Calculated properties

With PET-OMAD-S (machine-learned potential), we obtain for SrZnCl4 (space group I41/a) a cell volume V (Z = 4) of 590.6 Å³.
With r2SCAN+D4, we obtain for NaGaO2 (sodium gallate) (space group P3m1) a cell volume V (Z = 1) of 52.11 Å³.